hybrid DFT (HSE06) gives Cu2IrAg (space group P4/mmm) an energy of formation of 0.20 eV/atom.

PET-OMat-S (machine-learned potential) predicts that ScNiCuZn (space group F-43m) has a lowest optical phonon at the zone centre (negative if imaginary) of 106.6 cm⁻¹.

DFT (r2SCAN) predicts that calcium tungstate (space group P2/c) has a vibrational free energy (50 K) of 70 meV/atom, a vibrational free energy (100 K) of 68 meV/atom, a vibrational free energy (200 K) of 58 meV/atom, a vibrational free energy (298 K) of 41 meV/atom, a vibrational free energy (600 K) of -47 meV/atom and a vibrational free energy (1000 K) of -218 meV/atom.

DFT (r2SCAN) predicts that a vacancy on the oxygen sublattice complexed with a substitutional aluminum impurity at the zirconium site in monoclinic zirconia (remark: at or just beyond a band edge in HSE06) has a transition level above valence band (-1/-2) of 4.41 eV.